Computed values

1. Sr2Au2Bi (space group #71): r²SCAN+rVV10 interband ε2 (0.5 eV) 6.3, interband ε2 (0.75 eV) 6.2, interband ε2 (1 eV) 9.1, interband ε2 (1.25 eV) 12, interband ε2 (1.5 eV) 18, interband ε2 (2 eV) 19
2. Ba6IrBi2 (space group P21/c): r²SCAN+rVV10 field gradient Vzz (Bi) -11.6 ×10²¹ V/m², field gradient's asymmetry (Bi) 0.46, quadrupole coupling size (Bi) 118 MHz, highest NQR line (Bi) 19.3 MHz
3. In2GaNpCl6 (space group R3): r²SCAN+rVV10 shifted to the HSE06 gap refractive index at 589 nm (across c) 2.05, refractive index at 589 nm (along c) 2.12
4. BaSr2AlO4F (space group #140), electrons in the conduction band: r²SCAN + SOC Seebeck coefficient at 900 K (doping 1e+18 per cm³) -714 μV/K, Seebeck coefficient at 900 K (doping 1e+19 per cm³) -516 μV/K, Seebeck coefficient at 900 K (doping 1e+20 per cm³) -319 μV/K, Seebeck coefficient at 900 K (doping 1e+21 per cm³) -132 μV/K
5. YPdSn2 (space group #63), (010) facet: r²SCAN work function 3.99 eV
6. Bi14GeTcAs8S12 (space group #156): r²SCAN+rVV10 energy of formation -0.18 eV/atom
7. monoclinic Y2WO6: DD-r²SCANH with spin-orbit coupling excess of the least direct gap over the band gap by DD-r2SCANH 0.00 eV
8. NpBr6Cl (space group #12): r²SCAN+rVV10 band centre from the valence band top (filled shells, Cl 3p) -2.92 eV